LaPt<sub>2</sub>Ag<sub>3</sub> (P6/mmm, #191) was studied in DFT-HSE06, where its unit cell volume (6 atoms) equals 120.4 Å³ and its volume per atom equals 20.06 Å³. Within DFT-r2SCAN, tetragonal ErIr2Si2 (I4/mmm) is found to have a unit cell volume (Z = 2) of 161.6 Å³ and a volume per atom of 16.16 Å³. Ca<sub>2</sub>RhCuGa (Imm2, #44) was studied in DFT-HSE06, where its unit cell volume (Z = 2) equals 210.5 Å³. BaSn<sub>2</sub> (P-3m1, #164) was studied in HSE12s, where its unit cell volume equals 107.3 Å³ and its number of formula units Z equals 1. Y<sub>2</sub>FeAl<sub>4</sub>Ge<sub>2</sub> (I4/mmm, #139) was studied in SevenNet-0 (machine-learned potential), where its unit cell volume (Z = 2) equals 338.7 Å³ and its volume per atom equals 18.82 Å³. Within DFT-r2SCAN, Ba2Sr3Nb4O15 (P3m1) is found to have a unit cell volume (Z = 1) of 330.7 Å³. Within DFT-r2SCAN, Ba<sub>4</sub>PI<sub>5</sub> (C2/m, #12) is found to have a unit cell volume of 972.7 Å³, a number of formula units Z of 2 and a volume per atom of 48.64 Å³. CuPI<sub>5</sub> (P2<sub>1</sub>, #4) was studied in HSE06+D3, where its unit cell volume equals 467.6 Å³, its number of atoms in the cell equals 14 and its volume per atom equals 33.40 Å³. Within HSEsol, CuBeAs (F-43m) is found to have a unit cell volume (12 atoms) of 168.0 Å³. Cs<sub>6</sub>RbKAu<sub>4</sub>P<sub>4</sub> (Cm, #8) was studied in PET-OMAD-S (machine-learned potential), where its unit cell volume equals 1032 Å³ and its number of atoms in the cell equals 32. Within optB88-vdW, Ca3N2 (R-3c) is found to have a unit cell volume (hexagonal axes) of 549.9 Å³ and a number of formula units Z of 6. Pd<sub>2</sub>AgGa<sub>2</sub> (P-3m1, #164) was studied in DFT-r2SCAN, where its unit cell volume equals 84.97 Å³ and its number of formula units Z equals 1. Within DFT-PBEsol, HfTi<sub>2</sub>Nb<sub>4</sub>Mo (R-3m, #166) is found to have a unit cell volume (hexagonal axes, Z = 3) of 415.2 Å³. Ag<sub>3</sub>SnSe<sub>4</sub> (Fmm2, #42) was studied in DFT-r2SCAN, where its unit cell volume (32 atoms) equals 870.1 Å³ and its volume per atom equals 27.19 Å³. YMg<sub>2</sub>Pt<sub>2</sub> (I4/mmm, #139) was studied in DFT-r2SCAN, where its unit cell volume equals 198.2 Å³ and its number of formula units Z equals 2. SrGaAs (P3m1) was studied in DFT-PBEsol, where its unit cell volume (3 atoms) equals 75.88 Å³. Within DFT-PBEsol, CsPbBrCl2 (P4/mmm) is found to have a unit cell volume of 185.4 Å³ and a number of atoms in the cell of 5. Within DFT-PBEsol, GaAs (P63/mmc) is found to have a unit cell volume (4 atoms) of 75.97 Å³ and a volume per atom of 18.99 Å³. Hf2ZrS4Se2 (C2/m) was studied in r2SCAN+D3(BJ), where its unit cell volume (18 atoms) equals 424.3 Å³. aluminium nitride (F-43m, #216) was studied in PET-OMat-S+D3(BJ) (machine-learned potential), where its unit cell volume (Z = 4) equals 83.51 Å³. Within MACE-MPA-0 (machine-learned potential), Ru<sub>3</sub>Si (Fm-3m, #225) is found to have a unit cell volume (Z = 4) of 214.6 Å³. Within DFT-PBEsol, HgInCl (F-43m, #216) is found to have a unit cell volume (Z = 4) of 363.1 Å³. Within DFT-PBEsol, La2Ga3 (Cmcm) is found to have a unit cell volume of 491.6 Å³ and a number of atoms in the cell of 20. Within DFT-r2SCAN, Fe2P-type Pt<sub>2</sub>Ge is found to have a unit cell volume of 139.3 Å³ and a number of formula units Z of 3.